Simulation summary

compound	case	functional	density of states within about 0.2 eV of the Fermi energy [states/eV per atom]
Sc<sub>2</sub>Zr<sub>2</sub>N<sub>3</sub>	thin film exposing the (001) face, about 11 Å thick (on the ordered crystal's own axes), with Hf for the outermost Zr	DFT-r2SCAN	0.482